{"compound": "orthorhombic HfTiN₂", "space_group": "Pmmn, #59", "method": "PBEsol+DMFT", "γ [mJ/(mol K²)]": 3.852}
{"compound": "Rh3Co4Ni", "space_group": "Pm", "system": "+6.75% shear strain between [100] and [010]", "method": "PBEsol+DMFT", "γ [mJ/(mol K²)]": 82.00}
{"compound": "tetragonal V₂Mn₃Al", "space_group": "P4/mmm, #123", "method": "PBEsol+DMFT", "γ [mJ/(mol K²)]": 38.346}
{"compound": "VWP2", "space_group": "P-3m1", "method": "PBEsol+DMFT", "γ [mJ/(mol K²)]": 5.772}
{"compound": "tetragonal Ti₂FeCoSb₂(110) surface", "space_group": "I4̄2d, #122", "system": "6.2 Å film", "method": "PBEsol+DMFT", "γ [mJ/(mol K²)]": 53.610}
{"compound": "rhombohedral PdZnO₂", "space_group": "R3̄m, #166", "method": "PBEsol+DMFT", "γ [mJ/(mol K²)]": 6.552}
{"compound": "orthorhombic Ti₃MoCo₂Si₂Ge", "space_group": "Ima2, #46", "method": "PBEsol+DMFT", "γ [mJ/(mol K²)]": 17.460}
{"compound": "hexagonal TaNbInC", "space_group": "P6̄m2, #187", "method": "PBEsol+DMFT", "γ [mJ/(mol K²)]": 3.980}
{"compound": "Ni3GaB", "space_group": "R-3m", "method": "PBEsol+DMFT", "γ [mJ/(mol K²)]": 6.395}
{"compound": "Cr₂Mn", "system": "(0001)-oriented slab, about 12 Å thick ({111} on the underlying cubic axes), with V for the outermost Cr", "method": "PBEsol+DMFT", "γ [mJ/(mol K²)]": 10.008}
{"compound": "tetragonal CuTi₂Sb₃", "space_group": "P4̄m2, #115", "system": "+3.6% shear strain between [100] and [001]", "method": "PBEsol+DMFT", "γ [mJ/(mol K²)]": 15.096}
{"compound": "V3W3Sb2", "space_group": "R32", "method": "PBEsol+DMFT", "γ [mJ/(mol K²)]": 15.624}
{"compound": "MoAlSb", "space_group": "I4mm", "system": "(100) surface, 3.4 Å film", "method": "PBEsol+DMFT", "γ [mJ/(mol K²)]": 9.975}
{"compound": "orthorhombic Pt₆Ni₅P", "space_group": "Immm, #71", "method": "PBEsol+DMFT", "γ [mJ/(mol K²)]": 99.70}
{"compound": "cubic Ni₂As", "space_group": "Fm3̄m, #225", "method": "PBEsol+DMFT", "γ [mJ/(mol K²)]": 7.554}
{"compound": "tetragonal VPd₂Ag", "space_group": "P4/mmm, #123", "method": "PBEsol+DMFT", "γ [mJ/(mol K²)]": 12.428}
{"compound": "tetragonal CoNiAs", "space_group": "P4/nmm, #129", "method": "PBEsol+DMFT", "γ [mJ/(mol K²)]": 2.544}
{"compound": "orthorhombic Ir₂AgRu₄", "space_group": "Imm2, #44", "system": "at 6 GPa", "method": "PBEsol+DMFT", "γ [mJ/(mol K²)]": 18.263}
{"compound": "orthorhombic TiWIrAl₃", "space_group": "Amm2, #38", "method": "PBEsol+DMFT", "γ [mJ/(mol K²)]": 8.136}
{"compound": "orthorhombic Mo₂N", "space_group": "Pmmn, #59", "method": "PBEsol+DMFT", "γ [mJ/(mol K²)]": 2.907}
{"compound": "VZnBi", "space_group": "I4/mmm", "method": "PBEsol+DMFT", "γ [mJ/(mol K²)]": 6.864}
{"compound": "hexagonal ZrNi₂Zn₃", "space_group": "P6/mmm, #191", "method": "PBEsol+DMFT", "γ [mJ/(mol K²)]": 13.212}
{"compound": "cubic VGa₄", "space_group": "Im3̄m, #229", "system": "on the lattice of MnGa4", "method": "PBEsol+DMFT", "γ [mJ/(mol K²)]": 12.725}
{"compound": "monoclinic VB", "space_group": "P2₁/m, #11", "method": "PBEsol+DMFT", "γ [mJ/(mol K²)]": 1.768}
{"compound": "NbW3S3Se5", "space_group": "P3m1", "system": "-2% biaxial strain in the (0001) plane", "method": "PBEsol+DMFT", "γ [mJ/(mol K²)]": 7.55}
{"compound": "tetragonal Sc₂PdSb₃", "space_group": "P4̄m2, #115", "system": "-1.5% biaxial strain in the (001) plane", "method": "PBEsol+DMFT", "γ [mJ/(mol K²)]": 7.560}
{"compound": "cubic CoPt₃", "space_group": "Pm3̄m, #221", "method": "PBEsol+DMFT", "γ [mJ/(mol K²)]": 80.20}
{"compound": "FeHfSb2", "space_group": "P-3m1", "method": "PBEsol+DMFT", "γ [mJ/(mol K²)]": 8.484}
{"compound": "Sr2CuO3", "space_group": "Immm", "system": "-2% biaxial strain in the (010) plane", "method": "PBEsol+DMFT", "γ [mJ/(mol K²)]": 2.472}
{"compound": "rhombohedral MoCo₃", "space_group": "R3̄m, #166", "system": "on the lattice of TaCo3", "method": "PBEsol+DMFT", "γ [mJ/(mol K²)]": 19.680}
{"compound": "orthorhombic Sc₃RhCo₂Ge₃", "space_group": "Amm2, #38", "method": "PBEsol+DMFT", "γ [mJ/(mol K²)]": 15.246}
{"compound": "tetragonal La₂CoGaSb", "space_group": "P4/mmm, #123", "method": "PBEsol+DMFT", "γ [mJ/(mol K²)]": 6.410}